Al5NAs2Sb2 (Cm) | DFT-r2SCAN | minimum first-shell distance around Sb 2.571 Å | d_max from Sb to its first coordination shell 2.659 Å